Q: What does MACE-MPA-0 (machine-learned potential) give for RuCo4Ni in P3m1?
A: The unit cell volume is 69.05 Å³, the number of atoms in the cell is 6 and the volume per atom is 11.51 Å³.

Q: What does r2SCAN meta-GGA give for C4 Mo1 Si1 W2 in P3m1?
A: The cell volume V (Z = 2) is 193.3 Å³.

Task: estimate the r²SCAN+U result for As2 O8 Tl1 U1 in P-3m1.
Answer: cell volume V 219.5 Å³ and number of atoms in the cell 12

Task: estimate the rev-vdW-DF2 result for Ge1 S1 Te3 in Cm.
Answer: conventional cell volume (Z = 4) 581.5 Å³ and volume per atom 29.08 Å³

Task: estimate the r2SCAN meta-GGA result for Sc8O11 in P-1.
Answer: unit cell volume (Z = 2) 475.8 Å³

Q: What does BLYP give for Ir2Ag5 in C2/m?
A: The volume of the conventional unit cell is 250.8 Å³ and the number of atoms in the cell is 14.

Task: estimate the r2SCAN meta-GGA result for GaAl3N3Sb in Cm.
Answer: volume of the unit cell (Z = 2) 253.3 Å³

Q: What does MACE-MPA-0 (machine-learned potential) give for Co1 Mn1 Ni3 Pd3 in P-4m2 (remark: not the ground state)?
A: The unit-cell volume is 105.1 Å³ and the number of formula units Z is 1.

Q: What does PET-MAD-S 1.6 (machine-learned potential) give for D019 Ti3In in P63/mmc?
A: The volume of the unit cell is 143.7 Å³ and the number of atoms in the cell is 8.

Task: estimate the r²SCAN+rVV10 result for Ca3 Ir1 in Cmcm.
Answer: volume of the unit cell 460.5 Å³ and number of formula units Z 4

Q: What does r2SCAN meta-GGA give for Cd3 Sc1 in P63/mmc?
A: The unit cell volume is 169.2 Å³ and the number of atoms in the cell is 8.

Task: estimate the HSE06 hybrid DFT result for Lu1 N2 Ta1 in P63/mmc.
Answer: cell volume (8 atoms) 92.20 Å³

Task: estimate the r2SCAN meta-GGA result for GaB2P3 in P3m1.
Answer: unit cell volume (6 atoms) 86.04 Å³

Q: What does DFT (PBEsol) give for O1 S2 Sr3 in P-3m1?
A: The conventional cell volume (Z = 1) is 138.0 Å³ and the volume per atom is 23.00 Å³.

Task: estimate the r2SCAN meta-GGA result for Bi2 K1 Li2 Y1 in P-3m1.
Answer: unit cell volume 173.6 Å³ and number of atoms in the cell 6

Task: estimate the DFT (PBEsol) result for In5AlP6 in Pm.
Answer: volume of the conventional unit cell 293.8 Å³ and number of atoms in the cell 12

Task: estimate the PBE+D3(BJ) result for Te2 Zr1 in P-3m1.
Answer: volume of the conventional unit cell (3 atoms) 85.08 Å³ and volume per atom 28.36 Å³

Task: estimate the HSE06 hybrid DFT result for Ag1 Au4 Sb1 in Cmmm.
Answer: unit cell volume (12 atoms) 226.4 Å³ and volume per atom 18.87 Å³

Task: estimate the r2SCAN meta-GGA result for Li3 Ni4 O8 Ru1 in R-3m.
Answer: unit cell volume (hexagonal axes) 420.5 Å³ and number of atoms in the cell 48

Task: estimate the DFT (PBEsol) result for CuPt-ordered GaInSb2 in R3m.
Answer: cell volume (hexagonal axes) 379.2 Å³, number of formula units Z 3 and volume per atom 31.60 Å³

Task: estimate the PET-MAD-S 1.6 (machine-learned potential) result for GeSi3C4 in P3m1.
Answer: unit-cell volume 86.00 Å³ and number of atoms in the cell 8

Q: What does r2SCAN meta-GGA give for O6 Sc3 Ti1 in R3?
A: The unit cell volume (hexagonal axes, 30 atoms) is 341.7 Å³ and the volume per atom is 11.39 Å³.

Q: What does SevenNet-0 (machine-learned potential) give for Ge2 Pb1 Si1 in R3m (remark: doubtful: it relaxed to a cell whose proportions differ from the given one's by over 8%)?
A: The cell volume (hexagonal axes) is 332.4 Å³ and the number of atoms in the cell is 12.

Task: estimate the DFT (PBE) result for TeMoO6 in P4/mmm.
Answer: cell volume (8 atoms) 109.7 Å³

Q: What does TPSS give for HfGe in P63/mmc?
A: The unit cell volume is 81.62 Å³ and the number of atoms in the cell is 4.

Q: What does r2SCAN meta-GGA give for Ge1 Si9 in P-4?
A: The cell volume is 814.0 Å³ and the number of formula units Z is 4.

Task: estimate the r2SCAN meta-GGA result for Ca1 Ir1 Ru1 Si2 in I-4m2.
Answer: cell volume 167.8 Å³, number of atoms in the cell 10 and volume per atom 16.78 Å³

Task: estimate the r2SCAN meta-GGA result for Au5 In1 in P-6m2.
Answer: unit cell volume 110.2 Å³ and number of atoms in the cell 6

Task: estimate the MACE-MPA-0 (machine-learned potential) result for CdGeO3 ilmenite.
Answer: volume of the conventional unit cell (hexagonal axes, Z = 6) 354.5 Å³

Task: estimate the PET-OMAD-S (machine-learned potential) result for HfWC2 in Fd-3m.
Answer: unit-cell volume 709.5 Å³ and number of atoms in the cell 64

Q: What does PET-OMat-S (machine-learned potential) give for Al1 Ba1 La1 O4 in I4mm?
A: The unit-cell volume is 194.8 Å³ and the number of atoms in the cell is 14.

Q: What does vdW-DF3-opt2 give for Co1 O6 Sr2 V1 in Fm-3m?
A: The unit-cell volume is 434.9 Å³ and the number of atoms in the cell is 40.